Computed values

| crystal | symmetry | method | result |
|---|---|---|---|
| K8Zn8Mo12O47(O2) | P1 | r²SCAN | volume of the conventional unit cell (77 atoms) 1170 Å³; volume per atom 15.19 Å³ |
| Ca2GeV2O8 | C2/m | r2SCAN+U | volume of the conventional unit cell 307.6 Å³; number of formula units Z 2 |
| RbLiHgCl4 | I-4 | r2SCAN+rVV10 | volume of the conventional unit cell 406.8 Å³; number of atoms in the cell 14 |
| Be4CdZn3Te8 | P3m1 | PET-MAD-S 1.6 (machine-learned potential) | volume of the conventional unit cell 421.9 Å³; number of formula units Z 1 |
| TiRe2Al | Fm-3m | r²SCAN | volume of the conventional unit cell (16 atoms) 232.8 Å³ |
| LaScAl2O6 | P4/mmm | r2SCAN+D3(BJ)-ATM | volume of the conventional unit cell 100.7 Å³; number of atoms in the cell 10 |
| Mn3Co5Pd2 | P3m1 | r²SCAN | volume of the conventional unit cell (10 atoms) 129.1 Å³; volume per atom 12.91 Å³ |
| Ga3P2As | C222 | MACE-MPA-0 (machine-learned potential) | volume of the conventional unit cell 522.1 Å³; number of formula units Z 4; volume per atom 21.75 Å³ |
| Hg2Zn2STe3 | R3m | r²SCAN | volume of the conventional unit cell (hexagonal axes, 24 atoms) 709.8 Å³ |
| RbV2S2O | P4/mmm | LDA | volume of the conventional unit cell (Z = 1) 102.8 Å³ |
| Y5Ga2Ge2 | Cm | r2SCAN+D3(BJ)-ATM | volume of the conventional unit cell (18 atoms) 431.2 Å³; volume per atom 23.96 Å³ |
| Zn6IrPt | P4/mmm | SevenNet-l3i5 (machine-learned potential) | volume of the conventional unit cell (8 atoms) 114.8 Å³ |
| powellite (calcium molybdenum oxide) | - | HSE | volume of the conventional unit cell 314.4 Å³; number of formula units Z 4; volume per atom 13.10 Å³ |
| RbTaSe3 | Cmc2_1 | HSEsol | volume of the conventional unit cell (Z = 4) 568.6 Å³ |
| hcp Cd | P63/mmc | PET-OMAD-S (machine-learned potential) | volume of the conventional unit cell 41.93 Å³; number of atoms in the cell 2 |
| TiAlO3 | R3m | GGA-PBEsol | volume of the conventional unit cell (hexagonal axes, Z = 3) 153.0 Å³; volume per atom 10.20 Å³ |
| In2CS | P3m1 | GGA-PBEsol | volume of the conventional unit cell (4 atoms) 82.37 Å³ |
| Mg3Ir5B2 | P4/mbm | r²SCAN | volume of the conventional unit cell (Z = 2) 263.8 Å³ |
| Y2ScGaN4 | R3m | GGA-PBEsol | volume of the conventional unit cell (hexagonal axes) 294.2 Å³; number of atoms in the cell 24; volume per atom 12.26 Å³ |
| Ge2SeS | Cm | r2SCAN+rVV10 | volume of the conventional unit cell 540.9 Å³; number of atoms in the cell 24; volume per atom 22.54 Å³ |
| Rb2N2O3Se2S | Pm | AM05 | volume of the conventional unit cell (10 atoms) 252.1 Å³; volume per atom 25.21 Å³ |
| Pd2HfGa | Fm-3m | vdW-DF-cx | volume of the conventional unit cell (16 atoms) 256.0 Å³ |
| Zr2SiO3 | P-6m2 | GGA-PBEsol | volume of the conventional unit cell 77.58 Å³; number of atoms in the cell 6 |
| CoAuIn | Imma | GGA-PBEsol | volume of the conventional unit cell 215.2 Å³; number of formula units Z 4; volume per atom 17.94 Å³ |